r²SCAN predicts that RaBi₂O₆ (P3̄1m) has an energy offset between the first and second valence bands of 0.00 eV. HSE06 predicts that CuSn(NH₃)₂(OH)₆ (P1̄) has a calculated minimum direct energy gap of 4.38 eV and a bandgap calculated with spin–orbit coupling (SOC) of 4.34 eV.